With r2SCAN, we obtain for K3DyF6 [R3m] a unit-cell volume (hexagonal axes) of 631.2 Å³ and a number of atoms in the cell of 30.

With PBEsol, we obtain for Ti3Zn [Pm-3n] a volume of the conventional unit cell (8 atoms) of 123.9 Å³.